First-principles data

Crystal; Space group; experimental value; Method; Remark; Result
Sr2FeMoO6; C2/m; Sr2FeMoO6 (double perovskite, I4/m): Curie temperature = 420 K (approximate); DFT-r2SCAN; -; "Curie temperature (Tc) 324 K; magnetic ordering temperature in the mean-field approximation 413 K; Weiss temperature 413 K; bandwidth of the spin-wave dispersion 77 meV"
GdCrIrO6; P-31c; -; DFT-r2SCAN; -; Curie temperature (Tc) 232 K
Cr2ZrTaO8; Cmmm, orthorhombic; -; DFT-r2SCAN; -; "Curie temperature (Tc) 291 K; magnetic ordering temperature in the mean-field approximation 440 K; Weiss temperature 440 K; bandwidth of the spin-wave dispersion 159 meV"
Mg2V3O8; P6_3mc, hexagonal; -; r2SCAN+U; -; "Curie temperature (Tc) 50 K; magnetic ordering temperature in the mean-field approximation 114 K; Weiss temperature 114 K; bandwidth of the spin-wave dispersion 88 meV; spin wave stiffness D 48 meV Å²; micromagnetic exchange constant 0.42 pJ/m"
Ag2FeF6; P4_2/mnm, tetragonal; -; DFT-r2SCAN; -; "Curie temperature (Tc) 216 K; magnetic ordering temperature in the mean-field approximation 286 K; Weiss temperature 286 K; bandwidth of the spin-wave dispersion 52 meV"
perovskite-type LuRh3B; -; -; DFT-r2SCAN; -; "Curie temperature (Tc) 62 K; magnetic ordering temperature in the mean-field approximation 77 K; Weiss temperature 77 K; bandwidth of the spin-wave dispersion 389 meV"
LaCrTaO6; P-31c, trigonal; -; r2SCAN+U; -; "Curie temperature (Tc) 12 K; magnetic ordering temperature in the mean-field approximation 16 K; Weiss temperature 16 K; bandwidth of the spin-wave dispersion 5.4 meV; spin wave stiffness D 21 meV Å²; micromagnetic exchange constant 0.14 pJ/m"
V3Mn2Rh; P4/mmm, tetragonal; -; DFT-r2SCAN; may be wrong, to judge by measurements; "Curie temperature (Tc) 2280 K; magnetic ordering temperature in the mean-field approximation 3230 K; Weiss temperature -4780 K; bandwidth of the spin-wave dispersion 883 meV"